DFT results

- Ta6C5 (R-3m): r2SCAN+D4 total spin moment 0.00 μB per formula unit
- InGa2As3 (I-4m2): r2SCAN+rVV10 total spin moment 0.00 μB per formula unit
- Pd4Zn3 (R-3): DFT-r2SCAN total spin moment 0.00 μB per formula unit
- manganese gallate (C2/m): HISS (remark: not the ground state) total spin moment 5.00 μB per formula unit
- NiTi6S14 (R-3): HSE06+D3 total spin moment 0.00 μB per formula unit
- NaAgO2 (Cmcm): DFT-r2SCAN total spin moment 0.00 μB per formula unit
- La2YSi6N11 (P4bm): DFT-r2SCAN total spin moment 0.00 μB per formula unit
- MnNi (Amm2): vdW-DF-C09 total spin moment 0.00 μB per formula unit